DFT results

| Compound | Symmetry | Functional | Result |
|---|---|---|---|
| tetragonal Ni12VGe3 | #123 | DFT (r2SCAN) | unit cell volume 175.7 Å³; number of atoms in the cell 16; volume per atom 10.98 Å³ |
| SrCuSn2 | Cmcm | DFT (r2SCAN) | cell volume V (Z = 4) 406.6 Å³; volume per atom 25.41 Å³ |